Simulation summary

compound  symmetry  case  functional  result  experiment
Zr2Al2Ba4O11  P63/mmc  -  DFT (r2SCAN)  calculated density 5.75 g/cm³; atomization energy per atom 6.44 eV/atom  -
Cr2KF5  P4/mmm  -  DFT-PBE  calculated density 3.57 g/cm³; formation energy with respect to competing phases 107 meV per atom; atomization energy per atom 4.27 eV/atom  -
CoFe2  I4/mcm  -  DFT-PBE  calculated density 7.73 g/cm³; formation energy with respect to competing phases 265 meV per atom; atomization energy per atom 4.74 eV/atom; D(EF) 1.10 per eV per atom  -
Cu7Sc2Ba  R-3m  -  DFT (r2SCAN)  calculated density 5.82 g/cm³; formation energy with respect to competing phases 115 meV per atom; atomization energy per atom 3.82 eV/atom; D(EF) 0.50 per eV per atom  -
CoNiLu2O6  P21/c  -  r2SCAN+U  calculated density 9.05 g/cm³; formation energy with respect to competing phases 6 meV per atom  -
AlVB4  Immm  -  DFT (r2SCAN)  calculated density 4.12 g/cm³; formation energy with respect to competing phases 22 meV per atom; atomization energy per atom 5.90 eV/atom; D(EF) 0.21 per eV per atom  -
PbSi2O5  C2  -  DFT (r2SCAN)  calculated density 4.93 g/cm³; formation energy with respect to competing phases 69 meV per atom  -
CsIO3  I-43m  -  r2SCAN+rVV10  calculated density 5.18 g/cm³; formation energy with respect to competing phases -85 meV per atom; atomization energy per atom 3.24 eV/atom  CsIO3 (phase not stated): density = 4.85 g/cm³ (298 K)
MnRbTe2  I-4m2  -  DFT (r2SCAN)  calculated density 4.62 g/cm³; formation energy with respect to competing phases 140 meV per atom; atomization energy per atom 2.88 eV/atom; D(EF) 0.38 per eV per atom  -
Zr2GaLu3F20  P1  -  DFT (r2SCAN)  calculated density 4.45 g/cm³; formation energy with respect to competing phases 48 meV per atom; atomization energy per atom 5.70 eV/atom  -
Fe5Na4O10  P-1  -  r2SCAN+U  calculated density 4.19 g/cm³  -
PtCu  P4/mmm  3 + 3 superlattice  DFT-PBE  calculated density 15.51 g/cm³; mean nearest-neighbour distance 2.608 Å; lattice parameter a 2.760 Å; c-axis length 10.90 Å; avg. distance from Pt to its 12 NNs 2.767 Å; avg. distance from Cu to its 12 NNs 2.633 Å  PtCu (hongshiite, R-3m): density = 15.63 g/cm³
CsSbBr6  R-3  -  DFT (r2SCAN)  calculated density 4.22 g/cm³; formation energy with respect to competing phases 19 meV per atom; atomization energy per atom 2.32 eV/atom  -
Ir2GeTe  P3m1  -  DFT (r2SCAN)  calculated density 11.41 g/cm³; formation energy with respect to competing phases 535 meV per atom; atomization energy per atom 4.90 eV/atom; D(EF) 0.57 per eV per atom  -
BeLiBO3  P63/m  -  DFT (r2SCAN)  calculated density 2.45 g/cm³; formation energy with respect to competing phases 65 meV per atom; atomization energy per atom 5.98 eV/atom  -
SnTe2S6  P-31m  -  DFT-PBE  calculated density 3.64 g/cm³; formation energy with respect to competing phases 63 meV per atom; atomization energy per atom 2.99 eV/atom  -
ThEr3  Pm-3m  -  DFT (r2SCAN)  calculated density 9.81 g/cm³; D(EF) 1.183 per eV per atom  -
MnK2S2  Ibam  -  DFT (r2SCAN)  calculated density 2.46 g/cm³; formation energy with respect to competing phases -48 meV per atom; atomization energy per atom 3.52 eV/atom  -
Si4BC4S  P3m1  -  r2SCAN+rVV10  calculated density 3.05 g/cm³; formation energy with respect to competing phases 15 meV per atom; atomization energy per atom 6.29 eV/atom  -
VGaLiO4  C2/c  -  r2SCAN+U  calculated density 4.48 g/cm³; formation energy with respect to competing phases 72 meV per atom  -
CoCuF6  C2/m  -  r2SCAN+U  calculated density 4.13 g/cm³  -
AlOs2Sc3  P4/mmm  -  DFT (r2SCAN)  calculated density 8.60 g/cm³; atomization energy per atom 5.83 eV/atom; D(EF) 0.45 per eV per atom  -
Ag2BaGeS4  I-42m  -  DFT (r2SCAN)  calculated density 4.85 g/cm³; formation energy with respect to competing phases -33 meV per atom; atomization energy per atom 3.85 eV/atom  density = 4.898 g/cm³ (tetragonal, calculated from X-ray cell)
Nb2CuTe4  P-3m1  -  r2SCAN+D4  calculated density 7.46 g/cm³; D(EF) 0.593 per eV per atom  -